Simulation summary

| crystal | symmetry | case | theory | conduction band minimum below the vacuum level [eV] |
|---|---|---|---|---|
| (110) MgIn2SnAs4 surface | I-42m, no. 121 | outermost layer MgSnAs2, subsurface In2As2, from the bulk band edges | DFT-HSE06 | 4.4 |
| SbO(PO4) | C2/c, no. 15 | (11-1) face, outermost layer a half layer of Sb, subsurface O, from the bulk band edges | DFT-HSE06 | 3.8 |
| (101) RhAsO4 surface | I41md, no. 109 | outermost layer a half layer of As, subsurface O, from the bulk band edges | DFT-HSE06 | 6.1 |
| (11-2) BaSF surface | C2/m, no. 12 | outermost layer F, subsurface BaS, from the bulk band edges | DFT-r2SCAN | 1.6 |